Simulation summary

ordered LiHf0.5Ti0.5RhGe0.5Si0.5 (R3m) was studied in r2SCANh, where its V/N equals 14 Å3/atom.

Within r2SCAN, the (110) surface of ZnSiSb2 (I-42d) (12.8 Å slab) is found to have a theoretical band-gap energy of 0.3 eV.

GaAl4Sb5 (Imm2) was studied in r2SCAN+rVV10, where its mean atoms-in-molecules (AIM) basin volume for Ga equals 20.5 Å^3, its mean atoms-in-molecules (AIM) basin volume for Al equals 10.1 Å^3 and its mean atoms-in-molecules (AIM) basin volume for Sb equals 45.9 Å^3.

Within r2SCAN+rVV10, C4H10Br2CuN10 (P-1) is found to have a total magnetic moment per atom of 0.0 Bohr magnetons per atom.

TiNbSe4 (P2/m) (+1% biaxial strain in the (001) plane) was studied in rVV10, where its frequency of the lowest Γ-point optical mode (negative values denote imaginary frequencies) equals 94.68 cm⁻¹.

Within HSE06 + spin-orbit coupling, electron carriers in Li2SnF6 (P42/mnm) is found to have a S (300 K, doping 1e+18 cm⁻³) of -461 μV/K, a S (300 K, doping 1e+19 cm⁻³) of -266 μV/K, a S (300 K, doping 1e+20 cm⁻³) of -100 μV/K and a S (300 K, doping 1e+21 cm⁻³) of -23 μV/K.

Within r2SCAN, SrMgZnSn2 (P4/nmm) is found to have a ΔEf of -0.5 eV/atom.

Ti2GeO5 (Pca21) was studied in r2SCAN+U, where its ΔEf equals -2.8 eV/atom.

The (10-14) surface of ilmenite NiTiO3 was studied in r2SCAN, where its E_vac − E_VBM equals 6.6 eV.

AgSnO(AsO4) (C2/c) (T = 300 K) was studied in r2SCAN, where its lattice contribution to the thermal conductivity parallel to a equals 2.1 W m⁻¹ K⁻¹, its lattice thermal conductivity along [010] equals 1.7 W m⁻¹ K⁻¹ and its lattice part of the thermal conductivity along c equals 2.1 W m⁻¹ K⁻¹.

BiMnSe3 (P21/m) was studied in r2SCAN+rVV10, where its magnetization equals 0.37 T and its spin polarization P at the Fermi energy equals 100 %.

In3C2 (R-3m) was studied in r2SCAN, where its frequency of the lowest Γ-point optical mode (negative values denote imaginary frequencies) equals 56.38 cm⁻¹.